Computed values

r2SCAN meta-GGA predicts that K2ZrH6 (space group Ama2) has a G of 21.2 GPa, an elastic modulus of 53.1 GPa, a Poisson's ratio σ of 0.25, a ρ_calc of 2.46 g cm⁻³, a bulk modulus −V(∂P/∂V) of 34.3 GPa and an A^U of 0.68.
HSE06 + SOC gives GaSb/Al0.25Ga0.75P0.25Sb0.75 on GaAs0.1875Sb0.8125(001) a CBO (Al₀.₂₅Ga₀.₇₅P₀.₂₅Sb₀.₇₅ relative to GaSb) of 0.046 eV, a VBO (GaSb relative to Al₀.₂₅Ga₀.₇₅P₀.₂₅Sb₀.₇₅) of 0.301 eV, a computed bandgap of GaSb of 0.662 eV and a computed bandgap of Al₀.₂₅Ga₀.₇₅P₀.₂₅Sb₀.₇₅ of 1.009 eV.
HSE06 hybrid DFT gives the H-Si pair (Hᵢ–Si_Al) in θ-aluminium oxide (space group C2/m) a magnetic moment (q = +2) of 0 Bohr magnetons and a magnetic moment (q = 0) of 0 Bohr magnetons.
r2SCAN+rVV10 predicts that the (101) surface of AgCu2SbTe4 (space group I-42m) (ending in half a plane of Te over Ag) has an E_vac − E_F of 5.08 eV.
r2SCAN meta-GGA gives B₂Nb₅S₂ (space group Cmce) a reflectivity at 450 nm of 52 %, a reflectivity at 550 nm of 50 %, a reflectivity at 633 nm of 52 % and a reflectivity at 650 nm of 52 %.
r2SCAN+rVV10 shifted to the HSE06 gap predicts that C3H5BrN2O (space group P21/c) has an index of refraction at 589 nm along a principal axis tilted 36° from a of 1.66, a refractive index along the b axis at 589 nm of 1.77 and a n(589 nm) at 18° from c of 1.82.
r2SCAN+U gives Co₃O₆Tl (space group C2/m) a 44 component of the elastic stiffness tensor in Voigt notation of 32.8 GPa, a 55 component of the elastic stiffness tensor in Voigt notation of 38.5 GPa, a 66 component of the elastic stiffness tensor in Voigt notation of 117 GPa, a 15 component of the elastic stiffness tensor in Voigt notation of -4.2 GPa, a 25 component of the elastic stiffness tensor in Voigt notation of 12.6 GPa and a 35 component of the elastic stiffness tensor in Voigt notation of 7.5 GPa.
r2SCAN+rVV10 gives Ag3ThI2Br6 (space group C2/m) an ε_2^inter(3 eV) of 0.42 and an ε_2^inter(5 eV) of 3.4.